First-principles data

Experimentally, ZnCr2Se4 (Fd-3m) has an ordered moment of 3 μB (for Cr, 4.2 K). When ZnCr2Se4 (zinc chromium selenide) [Fd-3m] is calculated with HSE06+D3 (remark: D3 may have made this false), the spin moment per Cr atom is 2.94 Bohr magnetons.